Computed values

## EuRhSi$_3$ (I4mm)
r2SCAN results
maximum sphere-projected spin moment: 6.66 Bohr magnetons

## CaCoP$_4$O$_{12}$ (C2/c)
r²SCAN+U results
maximum sphere-projected spin moment: 2.65 Bohr magnetons
mean spin splitting ⟨ΔE$_s$⟩ of the filled bands (topmost 1 eV): 0.016 eV
splitting between spin-up and spin-down bands averaged over the bottom 1 eV of empty states: 0.005 eV
relative energy of the lowest-lying non-altermagnetic spin structure (lowest altermagnet taken as zero): 0.0 meV per magnetic atom

## C$_7$H$_7$MnN$_7$O (Cc)
r²SCAN+rVV10 results
maximum sphere-projected spin moment: 4.06 Bohr magnetons
mean spin splitting ⟨ΔE$_s$⟩ of the filled bands (topmost 1 eV): 0.016 eV
splitting between spin-up and spin-down bands averaged over the bottom 1 eV of empty states: 0.006 eV
relative energy of the lowest-lying non-altermagnetic spin structure (lowest altermagnet taken as zero): 10 meV per magnetic atom

## CuZn$_2$WO$_6$ (P2$_1$/c)
r²SCAN+U results
maximum sphere-projected spin moment: 0.69 Bohr magnetons
relative energy of the lowest-lying non-altermagnetic spin structure (lowest altermagnet taken as zero): -7.8 meV per magnetic atom

## LaFeZr$_2$N$_4$ (Cmcm)
r2SCAN results
maximum sphere-projected spin moment: 2.35 Bohr magnetons

## Tl$_2$U$_3$Te$_6$ (C2/m)
r²SCAN+rVV10 results
maximum sphere-projected spin moment: 2.54 Bohr magnetons

## USnTe (P4/nmm)
r²SCAN+rVV10 results
maximum sphere-projected spin moment: 2.47 Bohr magnetons

## MnTiO$_4$ (P2/c)
r²SCAN+U results
maximum sphere-projected spin moment: 2.59 Bohr magnetons

## Rb$_2$NaAmCl$_6$ (C2/m)
r²SCAN+rVV10 results
maximum sphere-projected spin moment: 5.71 Bohr magnetons

## La$_4$Mg$_3$Co$_2$ (P2/m)
r2SCAN results
maximum sphere-projected spin moment: 1.31 Bohr magnetons

## YCo2Ga2 (P4/nmm)
r2SCAN results
maximum sphere-projected spin moment: 1.13 Bohr magnetons

## RbCuMoCl$_6$ (C2)
r²SCAN+U+rVV10 results
maximum sphere-projected spin moment: 2.09 Bohr magnetons